Simulation summary

Zr$_2$SrBaS$_6$ [#187] by PET-OMat-S (machine-learned potential) => volume of the conventional unit cell (10 atoms) 253.4 Å³